Calculated properties

gallium iodate (P6₃) by DFT-r2SCAN → 1D u_rms(Ga) at 298 K 0.089 Å, 1D u_rms(I) at 298 K 0.093 Å, 1D u_rms(O) at 298 K 0.117 Å
MoO₇SeZn₂ (P2₁) by DFT-r2SCAN → 1D u_rms(Zn) at 298 K 0.107 Å, 1D u_rms(Mo) at 298 K 0.102 Å, 1D u_rms(Se) at 298 K 0.097 Å, 1D u_rms(O) at 298 K 0.131 Å
ordered Cd₀.₂₅Zn₀.₇₅Se (Amm2) by r2SCAN+rVV10 → 1D u_rms(Cd) at 298 K 0.132 Å, 1D u_rms(Zn) at 298 K 0.119 Å, 1D u_rms(Se) at 298 K 0.106 Å
GaLiN₂Sr (C2/m) by DFT-r2SCAN → 1D u_rms(Li) at 298 K 0.107 Å, 1D u_rms(Sr) at 298 K 0.089 Å, 1D u_rms(Ga) at 298 K 0.067 Å, 1D u_rms(N) at 298 K 0.080 Å
B₂CNi₂Pr (I4/mmm) by DFT-r2SCAN → 1D u_rms(Pr) at 298 K 0.067 Å, 1D u_rms(Ni) at 298 K 0.070 Å, 1D u_rms(B) at 298 K 0.079 Å, 1D u_rms(C) at 298 K 0.074 Å
CuMg2(AsO4)2 (P-1) by DFT-r2SCAN → 1D u_rms(Cu) at 298 K 0.083 Å, 1D u_rms(Mg) at 298 K 0.085 Å, 1D u_rms(As) at 298 K 0.070 Å, 1D u_rms(O) at 298 K 0.092 Å
Mn5Si3-type Si₃Y₅ by DFT-r2SCAN → 1D u_rms(Y) at 298 K 0.088 Å, 1D u_rms(Si) at 298 K 0.090 Å
Ba2ErRuO6 (Fm-3m) by DFT-r2SCAN → 1D u_rms(Ba) at 298 K 0.081 Å, 1D u_rms(Er) at 298 K 0.057 Å, 1D u_rms(Ru) at 298 K 0.050 Å, 1D u_rms(O) at 298 K 0.089 Å
IrMg₃O₆ (R3̄) by DFT-r2SCAN → 1D u_rms(Mg) at 298 K 0.076 Å, 1D u_rms(Ir) at 298 K 0.055 Å, 1D u_rms(O) at 298 K 0.077 Å
As₃CuSn₂ (Cc) by r2SCAN+rVV10 → 1D u_rms(Cu) at 298 K 0.118 Å, 1D u_rms(Sn) at 298 K 0.104 Å, 1D u_rms(As) at 298 K 0.103 Å
cesium phosphate (Pnma) by DFT-r2SCAN → 1D u_rms(Cs) at 298 K 0.146 Å, 1D u_rms(P) at 298 K 0.111 Å, 1D u_rms(O) at 298 K 0.157 Å
AsCd₂P₃Sn₂ (C2) by r2SCAN+rVV10 → 1D u_rms(Cd) at 298 K 0.126 Å, 1D u_rms(Sn) at 298 K 0.101 Å, 1D u_rms(As) at 298 K 0.105 Å, 1D u_rms(P) at 298 K 0.104 Å
Ca2MgS3 (P-3m1) by DFT-r2SCAN → 1D u_rms(Ca) at 298 K 0.087 Å, 1D u_rms(Mg) at 298 K 0.105 Å, 1D u_rms(S) at 298 K 0.085 Å
B₂MgO₆Zr (R3̄) by DFT-r2SCAN → 1D u_rms(Mg) at 298 K 0.074 Å, 1D u_rms(Zr) at 298 K 0.064 Å, 1D u_rms(B) at 298 K 0.069 Å, 1D u_rms(O) at 298 K 0.076 Å
BiO₁₂P₄ (C2/c) by DFT-r2SCAN → 1D u_rms(Bi) at 298 K 0.080 Å, 1D u_rms(P) at 298 K 0.082 Å, 1D u_rms(O) at 298 K 0.107 Å
Ag2VO2(AsO4) (P-1) by DFT-r2SCAN → 1D u_rms(Ag) at 298 K 0.197 Å, 1D u_rms(V) at 298 K 0.095 Å, 1D u_rms(As) at 298 K 0.091 Å, 1D u_rms(O) at 298 K 0.120 Å
O₂₄P₆Ta₃W (R3) by r2SCAN+U → 1D u_rms(Ta) at 298 K 0.063 Å, 1D u_rms(W) at 298 K 0.068 Å, 1D u_rms(P) at 298 K 0.072 Å, 1D u_rms(O) at 298 K 0.109 Å
orthorhombic mercuric oxide by r2SCAN+rVV10 → 1D u_rms(Hg) at 298 K 0.124 Å, 1D u_rms(O) at 298 K 0.143 Å
SrMnO(BO3) (Pnma) by r2SCAN+U → 1D u_rms(Sr) at 298 K 0.083 Å, 1D u_rms(Mn) at 298 K 0.072 Å, 1D u_rms(B) at 298 K 0.075 Å, 1D u_rms(O) at 298 K 0.087 Å
Al₃Dy (R3̄m) by DFT-r2SCAN → 1D u_rms(Dy) at 298 K 0.068 Å, 1D u_rms(Al) at 298 K 0.085 Å
MoO₇Te₂ (P2₁/c) by DFT-r2SCAN → 1D u_rms(Mo) at 298 K 0.097 Å, 1D u_rms(Te) at 298 K 0.093 Å, 1D u_rms(O) at 298 K 0.118 Å
ferruccite (sodium tetrafluoroborate) (Cmcm) by DFT-r2SCAN → 1D u_rms(Na) at 298 K 0.140 Å, 1D u_rms(B) at 298 K 0.122 Å, 1D u_rms(F) at 298 K 0.161 Å
lanthanum fluorosulfide (P6₃/mmc) by DFT-r2SCAN → 1D u_rms(La) at 298 K 0.078 Å, 1D u_rms(S) at 298 K 0.093 Å, 1D u_rms(F) at 298 K 0.102 Å
InNiPr (P6̄2m) by DFT-r2SCAN → 1D u_rms(Pr) at 298 K 0.097 Å, 1D u_rms(Ni) at 298 K 0.110 Å, 1D u_rms(In) at 298 K 0.097 Å
AlB₂LiO₅ (C2/c) by DFT-r2SCAN → 1D u_rms(Li) at 298 K 0.131 Å, 1D u_rms(Al) at 298 K 0.088 Å, 1D u_rms(B) at 298 K 0.096 Å, 1D u_rms(O) at 298 K 0.112 Å
MnNa₅O₄ (Pmn2₁) by r2SCAN+U → 1D u_rms(Na) at 298 K 0.119 Å, 1D u_rms(Mn) at 298 K 0.082 Å, 1D u_rms(O) at 298 K 0.100 Å
Mn₂Sb₂Sr (P3̄m1) by r2SCAN+rVV10 → 1D u_rms(Sr) at 298 K 0.105 Å, 1D u_rms(Mn) at 298 K 0.108 Å, 1D u_rms(Sb) at 298 K 0.099 Å
Au₃TaTe₄ (P4̄3m) by r2SCAN+rVV10 → 1D u_rms(Au) at 298 K 0.145 Å, 1D u_rms(Ta) at 298 K 0.097 Å, 1D u_rms(Te) at 298 K 0.122 Å
SmSnF7 (P21/c) by DFT-r2SCAN → 1D u_rms(Sm) at 298 K 0.075 Å, 1D u_rms(Sn) at 298 K 0.075 Å, 1D u_rms(F) at 298 K 0.124 Å
Sc4TiN5 (I4/mmm) by DFT-r2SCAN → 1D u_rms(Sc) at 298 K 0.053 Å, 1D u_rms(Ti) at 298 K 0.067 Å, 1D u_rms(N) at 298 K 0.060 Å
orthorhombic perovskite O₃ScV by r2SCAN+U → 1D u_rms(Sc) at 298 K 0.071 Å, 1D u_rms(V) at 298 K 0.058 Å, 1D u_rms(O) at 298 K 0.077 Å
tantalum disulfide (R3̄m) by r2SCAN+rVV10 → 1D u_rms(Ta) at 298 K 0.077 Å, 1D u_rms(S) at 298 K 0.077 Å